First-principles data

PbCuF4 (space group C2/c) by r2SCAN+rVV10 → volume of the unit cell 333.6 Å³, number of atoms in the cell 24, volume per atom 13.90 Å³
lead gallium niobium oxide (Pb₂GaNbO₆) (space group P4/mmm, No. 123) by MACE-MPA-0 (machine-learned potential) → unit cell volume (10 atoms) 132.1 Å³